r2SCAN meta-GGA gives orthorhombic Li-Sr-Bi compound LiSrBi (space group Pnma) a unit cell volume of 348.2 Å³ and a number of formula units Z of 4.